Simulation summary

Task: estimate the PBEsol+DMFT result for Ni6InGaN [P42/mmc].
Answer: Sommerfeld coefficient γ 13.968 mJ/(mol K²)

Task: estimate the PBEsol+DMFT result for Fe3PbSi2 [No. 187].
Answer: Sommerfeld coefficient γ 157.92 mJ/(mol K²)

Task: estimate the PBEsol+DMFT result for TiCoSb [P4/nmm].
Answer: Sommerfeld coefficient γ 3.648 mJ/(mol K²)

Task: estimate the PBEsol+DMFT result for La2Ir3Ni [No. 166] (remark: doubtful: differences from other cells or methods may come from unequal k-meshes, smearings or other settings).
Answer: Sommerfeld coefficient γ 10.164 mJ/(mol K²)